{"formula": "CaVO2", "sg": "C2/m", "xc": "DFT-HSE06", "net magnetic moment per formula unit [μB]": 0.00}
{"formula": "A15 V3Sn", "sg": "Pm-3n", "xc": "SCAN", "net magnetic moment [μB/formula unit]": 0.38}